Computed values

SevenNet-0+D3(BJ) (machine-learned potential) predicts that vacancy-ordered double perovskite Rb2PdCl6 (Fm-3m) has a unit cell volume (Z = 4) of 963.0 Å³.
r2SCAN+SOC gives Sc3Hf2ZrIr6 (Cmmm, No. 65) a volume of the unit cell (Z = 2) of 410.7 Å³ and a volume per atom of 17.11 Å³.